Crystal; Symmetry; Case; Theory; Remark; Result; experiment
K₃CdPu₂O₉; Cm; -; r2SCAN+U; -; "Vzz(Cd) 0.86 ×10²¹ V/m²; electric field gradient asymmetry η at the cadmium nucleus 0.13"; -
cubic TbNiSb(110)/zircon-type HfSiO₄(101); -; -; r2SCAN+rVV10 with HSE06 band edges; 4f levels left out; "barrier height for holes going from TbNiSb to HfSiO₄ 4.47 eV; barrier height for electrons going from HfSiO₄ to TbNiSb -2.37 eV"; -
SrP₂; P2₁/c; hydrogen interstitial (Hᵢ); r2SCAN with HSE06 band edges; -; "ZPL (e⁻ capture at q = 0) 0.80 eV; lattice reorganization energy λ (e⁻ capture, initial q = 0) 0.91 eV"; -
(101)-oriented SnSe₂ surface; I4̄2d; -; r2SCAN+rVV10; about 0.6 eV more on a face of like energy; "E_vac − E_CBM (semilocal DFT) 4.11 eV; surface ionisation potential from a semi-local functional 5.61 eV"; SnSe2 (P-3m1): surface electron affinity = 5.18 eV (n-type)
HfPtZn11; C2/m; -; r²SCAN; -; "unscreened intraband plasma energy 5.05 eV; lowest of the three principal unscreened plasma energies 4.46 eV; lowest plasmon energy ħω_pl 13.21 eV; localised surface plasmon Q factor (−ε1/ε2) for 633 nm light 0.25; solar absorptance of an opaque sample 35 %; visible light transmittance of a 10 nm film 23 %"; -
ordered GeAs₁.₅P₀.₅; Cm; temperature: 300; r2SCAN+rVV10; -; "largest principal value of the r2SCAN BTE lattice thermal conductivity tensor at 300 K 18.21 W/mK; κL (avg., isotopically pure, 300 K, r2SCAN-BTE) 13.15 W/mK; r2SCAN BTE 4ph share of heat-carrying phonon scattering at T = 300 K 6.8 %; thermal-conductivity-weighted median phonon mean free path at 300 K from r2SCAN BTE calculations 212.3 nm; lattice thermal conductivity κa at 300 K from r2SCAN BTE calculations 18.21 W/mK; r2SCAN lattice thermal conductivity κL in the b direction at 300 K from the phonon Boltzmann equation 16.81 W/mK"; -
NaPdIO6; P312; -; r²SCAN; -; "modulus of the iodine nuclear quadrupole coupling e²Qq/h 102 MHz; frequency of the uppermost I NQR line 30.5 MHz; Vzz(O) -15.0 ×10²¹ V/m²; electric field gradient asymmetry η at the oxygen nucleus 0.66; modulus of the oxygen nuclear quadrupole coupling e²Qq/h 9.26 MHz; frequency of the uppermost O NQR line 2.59 MHz"; -
V₃Rh₂; I4/mmm; -; r²SCAN; -; "color coordinate L* 84; redness (a*) 1; CIE 1976 b* coordinate 2; C* (CIELAB color) 2"; -
Ba₄Al₃InSn₄H₄; P3m1; -; r²SCAN; -; electron effective mass m* 0.35 m₀; -
Cs₂(HF)(HF₂)Cl; Fmm2; -; r²SCAN; -; "electron effective mass mn* (density of states) 0.49 m₀; CB effective density of states at 300 K 8.6e+18 per cm³; E_CB2 − E_CB1 0.88 eV; effective mass of a hole (m*h) 8.5 m₀; m*_DOS,h 10 m₀; effective density of states in the valence band at 300 K 8.1e+20 per cm³"; -
C₁₈H₂₀Cl₆N₂O₂Pt; P1̄; -; r2SCAN+rVV10; -; "energy above the hull (EAH) 150 meV atom⁻¹; cohesive energy (E_coh) 4.69 eV atom⁻¹; crystal density 2.15 g cm⁻³; heat of formation with spin-orbit effects included -0.306 eV atom⁻¹"; -
Am₅CmN₆; C2/m; -; r²SCAN; -; "plasma frequency ωp 2.16 eV; root mean square (RMS) electron velocity on the Fermi surface 1.84 ×10⁵ m/s; electrical resistivity times electron MFP 20.9 ×10⁻¹⁶ Ω m²; lowest plasma frequency ωp 2.02 eV; largest principal plasma frequency 2.30 eV; ρ × λ (best axis) 18.9 ×10⁻¹⁶ Ω m²"; -